* Heusler ScCo<sub>2</sub>Sn: DFT (PBE) formation energy -0.39 eV/atom
* half-Heusler ScPdSb (F-43m): PET-OMat-S (machine-learned potential) formation energy -1.01 eV/atom
* GdNiAl4Ge2 (R-3m), interstitial H: DFT (r2SCAN) binding energy of one added H atom -0.28 eV, volume that one added H atom takes up 2.1 Å³, change of the cell's net moment with one H atom added 0.01 μB
* La2HfO4Te (P4/mmm): DFT (PBE) formation energy -3.00 eV/atom
* TlInPo (P3m1): r2SCAN+rVV10 density 8.61 g/cm³, energy above competing phases 49 meV/atom, cohesive energy 2.67 eV/atom, states at Fermi level 0.08 per eV per atom
* Hf<sub>5</sub>Ga<sub>4</sub>Pb (P4/m): DFT (r2SCAN) bulk modulus 119 GPa
* BaThIr<sub>2</sub>N<sub>2</sub> (P-4m2): DFT (r2SCAN) density 11.22 g/cm³, cohesive energy 6.20 eV/atom, states at Fermi level 0.29 per eV per atom
* pyrite-type CdSe<sub>2</sub> (Pa-3), (0 0 1) facet, 13.5-Å-thick slab: DFT (PBEsol) (remark: doubtful: it includes the strain energy of another functional's geometry) surface energy 0.29 J/m2
* TeCl<sub>2</sub> (P2<sub>1</sub>/m): r2SCAN+D4 (remark: without LO-TO splitting) highest zone-center phonon 335 cm-1
* CrVSiN<sub>4</sub> (Imma): DFT (r2SCAN) magnetic moment 0.00 μB/atom
* Hg in 400 nm of Ga20In16N36, doped to 3e16 cm⁻³: VASP (PBE+U) open-circuit voltage 1.43 V
* LiAgI<sub>2</sub> (Pmc2<sub>1</sub>): DD-RSH-CAM with spin-orbit coupling calculated excess of the least direct gap over the band gap by DD-RSH-CAM 0.00 eV
* AlInP2 (P-4m2): DFT (PBEsol) mean lattice thermal conductivity at 300 K 32.80 W/(m K), lattice thermal conductivity across the c axis at 300 K 36.48 W/(m K), lattice thermal conductivity along the c axis at 300 K 25.43 W/(m K), mean lattice thermal conductivity at 300 K with a single isotope of each element 32.88 W/(m K)
* Ca<sub>2</sub>FeMoSb<sub>4</sub> (P-4m2), at a pressure of 6 GPa: PET-OMat-S (machine-learned potential) volume 22.4 Å³/atom
* CsCl-type CsBr (Pm-3m), at a pressure of 4 GPa: DFT (PBEsol) electron effective mass 0.47 m_e
* LaBeC<sub>5</sub> (Amm2): a learned potential, Reuss's bound at 300 K, on a structure that the potential relaxed and DFT didn't Reuss bulk modulus at 300 K by a learned potential 116.9 GPa